Calculated properties

r²SCAN+rVV10 run on tetragonal CsAgBrCl [P4/nmm, No. 129] finished: volumetric mass density = 4.62 g/cm^3, decomposition energy ΔEd (compound minus competing phases) = 3 meV atom⁻¹, cohesive energy (E_coh) = 3.07 eV per atom
r²SCAN+rVV10 run on delta-yttrium dihydride finished: volumetric mass density = 4.32 g/cm^3, decomposition energy ΔEd (compound minus competing phases) = -26 meV atom⁻¹, cohesive energy (E_coh) = 3.83 eV per atom, DOS(EF) = 0.21 per eV per atom; vs experiment: density 4.29 g/cm³ (fcc)
r²SCAN+U+rVV10 run on Mn3Cl5 [P-3m1] finished: volumetric mass density = 3.14 g/cm^3, decomposition energy ΔEd (compound minus competing phases) = 55 meV atom⁻¹
r²SCAN+rVV10 run on tetragonal K3Mg2Cl7 [I4/mmm, No. 139] finished: volumetric mass density = 2.25 g/cm^3, decomposition energy ΔEd (compound minus competing phases) = 16 meV atom⁻¹, cohesive energy (E_coh) = 3.58 eV per atom
r²SCAN+rVV10 run on monoclinic Hg3Ga2S2Br4 [C2/m, No. 12] finished: volumetric mass density = 6.07 g/cm^3, decomposition energy ΔEd (compound minus competing phases) = -4 meV atom⁻¹, cohesive energy (E_coh) = 2.51 eV per atom
DFT-r2SCAN run on monoclinic Pb8Zn3F22 [Pc, No. 7] finished: volumetric mass density = 7.72 g/cm^3, decomposition energy ΔEd (compound minus competing phases) = 3 meV atom⁻¹, cohesive energy (E_coh) = 3.97 eV per atom
DFT-r2SCAN run on Sr3Ir4Sn4 [I-43m] finished: volumetric mass density = 9.37 g/cm^3, cohesive energy (E_coh) = 4.85 eV per atom, DOS(EF) = 0.69 per eV per atom
r²SCAN+rVV10 run on orthorhombic MnNiP [Pnma, No. 62] finished: volumetric mass density = 6.80 g/cm^3, decomposition energy ΔEd (compound minus competing phases) = -66 meV atom⁻¹, cohesive energy (E_coh) = 4.63 eV per atom, DOS(EF) = 0.42 per eV per atom
r²SCAN+rVV10 run on triclinic Na2(HSO4)2·H2O [P1, No. 1] finished: volumetric mass density = 2.29 g/cm^3, decomposition energy ΔEd (compound minus competing phases) = 42 meV atom⁻¹, cohesive energy (E_coh) = 4.06 eV per atom
r²SCAN+rVV10 run on Sc2Zr2OSe6 [C2/m] finished: volumetric mass density = 4.89 g/cm^3, cohesive energy (E_coh) = 5.56 eV per atom
DFT-r2SCAN run on YbNi4B [P6/mmm] finished: volumetric mass density = 9.65 g/cm^3, decomposition energy ΔEd (compound minus competing phases) = -28 meV atom⁻¹, cohesive energy (E_coh) = 4.86 eV per atom, DOS(EF) = 1.05 per eV per atom
DFT-PBE run on CrMo2O6 [P21/c] finished: volumetric mass density = 5.79 g/cm^3, cohesive energy (E_coh) = 5.87 eV per atom, DOS(EF) = 0.29 per eV per atom
r²SCAN+rVV10 run on TaNbN2Cl2 [Pmmn] finished: volumetric mass density = 5.94 g/cm^3, decomposition energy ΔEd (compound minus competing phases) = 71 meV atom⁻¹, cohesive energy (E_coh) = 5.97 eV per atom, DOS(EF) = 0.26 per eV per atom
rev-vdW-DF2 run on monoclinic ZrS2I2 [C2/m, No. 12] finished: volumetric mass density = 4.37 g/cm^3, decomposition energy ΔEd (compound minus competing phases) = 16 meV atom⁻¹
DFT-r2SCAN run on FeAs2 [Pnnm] finished: volumetric mass density = 7.59 g/cm^3, decomposition energy ΔEd (compound minus competing phases) = -43 meV atom⁻¹, cohesive energy (E_coh) = 3.60 eV per atom; vs experiment: density 7.48 g/cm³ (loellingite, 298 K)
DFT-r2SCAN run on Ti3Cu2P4 [P-3m1] finished: volumetric mass density = 4.85 g/cm^3, decomposition energy ΔEd (compound minus competing phases) = 30 meV atom⁻¹, cohesive energy (E_coh) = 4.82 eV per atom, DOS(EF) = 0.39 per eV per atom